DFT results

Pt in I4/mmm | r²SCAN | mean Bader charge (Pt): 0.00 e
K4Sc3US8 in R-3m | r²SCAN | states at the Fermi level: 0.083 per eV per atom